Calculations on BiSr₄AsO [I4mm] with hybrid DFT (HSE06) yield a calculated electronic band gap of 1.66 eV.
Calculations on UCuTlS₄ [P2₁/m] with hybrid DFT (HSE06) yield a calculated electronic band gap of 0.00 eV.
With hybrid DFT (HSE06), we obtain for RhLaGeSi [P2₁/m] a calculated electronic band gap of 0.00 eV.
Calculations on PuSr₂LiSe₄ [P2/m] with hybrid DFT (HSE06) yield a calculated electronic band gap of 1.88 eV.
With hybrid DFT (HSE06), we obtain for TlTiO(PO4) [Pna21] a calculated electronic band gap of 3.94 eV.
With hybrid DFT (HSE06), we obtain for LiSH [Pmc21] a calculated electronic band gap of 4.70 eV.
Calculations on Al₃FeSi₂ [I4cm] with hybrid DFT (HSE06) yield a calculated electronic band gap of 0.00 eV.
With hybrid DFT (HSE06), we obtain for Rb2CdSiSe4 [I-42m] a calculated electronic band gap of 3.37 eV.
With hybrid DFT (HSE06), we obtain for CaBa₄Te₅ [I4/mmm] (+1.6% isotropic strain within the (110) plane) a calculated electronic band gap of 2.28 eV.
Calculations on Mg₃AsCl₃ [Pm] with hybrid DFT (HSE06) yield a calculated electronic band gap of 2.35 eV.
With hybrid DFT (HSE06), we obtain for Sn₂GeSe₆ [R3̄] a calculated electronic band gap of 0.99 eV.
With r²SCAN+rVV10, we obtain for RuLaF₇ [P1̄] a calculated electronic band gap of 0.74 eV.
Calculations on bromobenzeneboronic acid [P1̄] with hybrid DFT (HSE06) yield a calculated electronic band gap of 4.54 eV.
Calculations on pyrite-type rhodium diselenide with HSE06+D3 yield a calculated electronic band gap of 0.00 eV. In experiments on RhSe2 (phase not stated), the optical gap is 0.6 eV (298 K).
Calculations on Fe₆Mn₂CaSr₇O₂₄ [Amm2] with hybrid DFT (HSE06) yield a calculated electronic band gap of 0.00 eV.
Calculations on MgLi₂O₂ [P3̄m1] with hybrid DFT (HSE06) yield a calculated electronic band gap of 6.84 eV.